Calculated properties

1. Ba8Ag3Au in R-3m: r2SCAN+rVV10 second-order elastic constant C11 21.3 GPa, second-order elastic constant C12 9.5 GPa, second-order elastic constant C13 8.3 GPa, second-order elastic constant C33 15.5 GPa, second-order elastic constant C44 6.0 GPa, second-order elastic constant C14 0.8 GPa
2. FeSi2Ti in Pbam: r2SCAN second-order elastic constant C44 118 GPa, second-order elastic constant C55 124 GPa, second-order elastic constant C66 103 GPa
3. YCrSnO6 in Cc: r2SCAN+U second-order elastic constant C44 76.9 GPa, second-order elastic constant C55 64.4 GPa, second-order elastic constant C66 64.6 GPa, second-order elastic constant C15 20.9 GPa, second-order elastic constant C25 -25.9 GPa, second-order elastic constant C35 -1.9 GPa
4. BaBi2F12 in P-1: r2SCAN+rVV10 second-order elastic constant C24 1.6 GPa, second-order elastic constant C25 -1.5 GPa, second-order elastic constant C26 -3.7 GPa, second-order elastic constant C34 -0.5 GPa, second-order elastic constant C35 -4.9 GPa, second-order elastic constant C36 2.9 GPa
5. Mo2N3 in Cm: r2SCAN second-order elastic constant C44 147 GPa, second-order elastic constant C55 153 GPa, second-order elastic constant C66 180 GPa, second-order elastic constant C15 6.2 GPa, second-order elastic constant C25 0.2 GPa, second-order elastic constant C35 2.5 GPa
6. Ti2Fe3As2 in R3m: r2SCAN second-order elastic constant C11 368 GPa, second-order elastic constant C12 129 GPa, second-order elastic constant C13 129 GPa, second-order elastic constant C33 347 GPa, second-order elastic constant C44 110 GPa, second-order elastic constant C14 6.0 GPa
7. GeInLaSe4 in P2_1: r2SCAN+rVV10 second-order elastic constant C11 55.5 GPa, second-order elastic constant C12 14.5 GPa, second-order elastic constant C13 16.9 GPa, second-order elastic constant C22 50.3 GPa, second-order elastic constant C23 10.6 GPa, second-order elastic constant C33 37.5 GPa
8. AgAlInSe4 in I-4: r2SCAN+rVV10 (remark: elastically unstable) second-order elastic constant C12 35.6 GPa, second-order elastic constant C13 33.4 GPa, second-order elastic constant C33 56.7 GPa, second-order elastic constant C44 10.8 GPa, second-order elastic constant C66 10.3 GPa
9. Ir2Mg3Sr4 in C2/m: r2SCAN second-order elastic constant C46 -3.1 GPa
10. SnIr2S5 in P2/m: r2SCAN+rVV10 second-order elastic constant C11 213 GPa, second-order elastic constant C12 59.2 GPa, second-order elastic constant C13 14.6 GPa, second-order elastic constant C22 230 GPa, second-order elastic constant C23 21.3 GPa, second-order elastic constant C33 43.9 GPa
11. Fe3GeZr2 in P6_3/mmc: r2SCAN second-order elastic constant C11 290 GPa, second-order elastic constant C12 72.4 GPa, second-order elastic constant C13 60.1 GPa, second-order elastic constant C33 258 GPa, second-order elastic constant C44 69.3 GPa
12. CaGe2MgO6 in C2/c: r2SCAN second-order elastic constant C44 67.0 GPa, second-order elastic constant C55 44.1 GPa, second-order elastic constant C66 63.6 GPa, second-order elastic constant C15 19.0 GPa, second-order elastic constant C25 9.5 GPa, second-order elastic constant C35 10.2 GPa
13. Sb2Se2S in R3m: r2SCAN+rVV10 second-order elastic constant C11 91.9 GPa, second-order elastic constant C12 30.5 GPa, second-order elastic constant C13 19.4 GPa, second-order elastic constant C33 38.1 GPa, second-order elastic constant C44 18.7 GPa, second-order elastic constant C14 -8.9 GPa
14. goosecreekite (CaAl2Si6O16·5H2O): r2SCAN second-order elastic constant C11 90.8 GPa, second-order elastic constant C12 21.7 GPa, second-order elastic constant C13 25.9 GPa, second-order elastic constant C22 87.3 GPa, second-order elastic constant C23 46.9 GPa, second-order elastic constant C33 138 GPa
15. Ag2Au3Cu3 in Immm: r2SCAN second-order elastic constant C44 33.0 GPa, second-order elastic constant C55 61.0 GPa, second-order elastic constant C66 66.2 GPa
16. B6O16Si2Sr3 in P-1: r2SCAN second-order elastic constant C45 -14.9 GPa, second-order elastic constant C46 7.1 GPa, second-order elastic constant C56 4.4 GPa